1. La2AsSb (space group P4/mmm, No. 123): r2SCAN+rVV10 unit-cell volume 128.9 Å³, number of formula units Z 1
2. Au4Ag4Ge (space group I4/mmm, No. 139): r2SCAN unit-cell volume 313.7 Å³, number of formula units Z 2
3. ordered GaAs0.75P0.25 (space group P-43m, No. 215): GFN1-xTB (tight binding) unit-cell volume (8 atoms) 189.1 Å³, volume per atom 23.64 Å³
4. Cd4SSeTe2 (space group P-42m): PET-OMAD-S (machine-learned potential) unit-cell volume 241.1 Å³, number of atoms in the cell 8
5. Hg3Be2Se5 (space group R3m): PBEsol unit-cell volume (hexagonal axes, Z = 3) 712.3 Å³
6. Rb3ClBr2 (space group P-3m1, No. 164): HSE06 unit-cell volume (6 atoms) 243.1 Å³
7. Ga2Pt3NiCa4 (space group Cm, No. 8): r2SCAN unit-cell volume 413.4 Å³, number of formula units Z 2
8. Ru2CrY2 (space group Immm, No. 71): MACE-MPA-0 (machine-learned potential) (remark: doubtful: it relaxed to a cell whose proportions differ from the given one's by over 8%) unit-cell volume 201.0 Å³, number of formula units Z 2
9. L12 ZnPt3: PBEsol unit-cell volume 58.25 Å³, number of formula units Z 1
10. Ga2Sr2O5 (space group Pbca, No. 61): HSE06 unit-cell volume (72 atoms) 1038 Å³
11. Tl2Mn2InS6 (space group C2/m): r2SCAN unit-cell volume (22 atoms) 507.3 Å³
12. Co12LaB6 (space group R-3m, No. 166): SevenNet-0 (machine-learned potential) unit-cell volume (hexagonal axes, 57 atoms) 578.1 Å³, volume per atom 10.14 Å³
13. Au2Sc (space group I4/mmm, No. 139): MACE-MPA-0 (machine-learned potential) unit-cell volume (6 atoms) 112.9 Å³
14. beta-cristobalite silica (space group I-42d, No. 122): SevenNet-l3i5 (machine-learned potential) unit-cell volume 188.5 Å³, number of formula units Z 4
15. AlCuLa2O6 (space group R-3, No. 148): r2SCANh unit-cell volume (hexagonal axes, Z = 3) 335.7 Å³, volume per atom 11.19 Å³
16. GaAl2In3N6 (space group Cm, No. 8): PBEsol unit-cell volume (24 atoms) 313.3 Å³, volume per atom 13.05 Å³